Computed values

Task: estimate the r2SCAN+U result for Li4CuTeO6 (space group C2, No. 5).
Answer: total spin moment 0.00 μB/formula unit

Q: What does r²SCAN give for LaCo2Al2B (space group P4/mmm)?
A: The total spin moment is 1.59 μB/formula unit.

Q: What does r²SCAN give for ZnCuSi$_{2}$O$_{6}$ (space group R3, no. 146) (remark: another spin order may be lower)?
A: The total spin moment is 1.0 μB/formula unit.

Q: What does vdW-DF2 give for ZrTa$_{2}$VS$_{8}$ (space group P2/m, no. 10) (remark: another spin order may be lower)?
A: The total spin moment is 1.81 μB/formula unit.

Task: estimate the r2SCAN+rVV10 result for α-W2C (space group P-3m1).
Answer: total spin moment 0.00 μB/formula unit

Q: What does PBE give for CrCo (space group P4/mmm, no. 123)?
A: The total spin moment is 0.00 μB/formula unit.

Task: estimate the LDA (VWN) result for GdRuNiSi$_{2}$ (space group I$\bar{4}$m2, no. 119) (remark: another spin order may be lower).
Answer: total spin moment 7.07 μB/formula unit

Q: What does HSE06 give for HgCd$_{3}$GeTe$_{6}$ (space group P$\bar{4}$2$_{1}$m, no. 113)?
A: The total spin moment is 0.00 μB/formula unit.

Q: What does r²SCAN give for Ca2V2O7 (space group C2/m)?
A: The total spin moment is 0.00 μB/formula unit.

Task: estimate the PBE result for NaLaB$_{8}$ (space group Cmmm, no. 65).
Answer: total spin moment 0.00 μB/formula unit

Task: estimate the PBEsol result for CoCu11 (space group C2/m) (remark: another spin order may be lower).
Answer: total spin moment 1.28 μB/formula unit

Q: What does r²SCAN give for Sr$_{2}$AgIn (space group Fm$\bar{3}$m, no. 225)?
A: The total spin moment is 0.00 μB/formula unit.

Q: What does r²SCAN give for Pd$_{4}$Ru$_{5}$O$_{12}$ (space group P2/m, no. 10)?
A: The total spin moment is 0.00 μB/formula unit.

Q: What does LDA give for Zn$_{2}$CoNi (space group C2/m, no. 12) (remark: another spin order may be lower)?
A: The total spin moment is 1.29 μB/formula unit.

Q: What does PBE give for Ti$_{3}$Pt$_{3}$Ni$_{2}$ (space group Ibam, no. 72)?
A: The total spin moment is 0.00 μB/formula unit.

Task: estimate the r²SCAN result for Tb$_{2}$Sn$_{2}$O$_{7}$ (terbium stannate) (space group Fd$\bar{3}$m, no. 227) (remark: 4f moments left out).
Answer: total spin moment 0.00 μB/formula unit